DFT results

crystal & symmetry & functional & result \\
\hline
Hf$_2$MoAu & No. 123 & PET-MAD-S 1.6 (machine-learned potential) & cell volume per atom 18.7 Å³/atom \\
PtAg$_5$ & No. 187 & SCAN & cell volume per atom 16.5 Å³/atom \\
Zr$_4$AlC$_3$ & No. 194 & r2SCAN & free-carrier plasma energy without interband screening 3.09 eV; lowest principal unscreened plasma frequency 1.62 eV; lowest plasmon energy ħω_pl 16.71 eV; fraction of incident sunlight absorbed by an opaque specimen 50 %; luminous transmittance of a 10 nm thick film 28 %; spectral width of the hyperbolic regime 0.00 eV \\
Ca2NiZn2 & C2/m & r2SCAN & bulk modulus B 46 GPa \\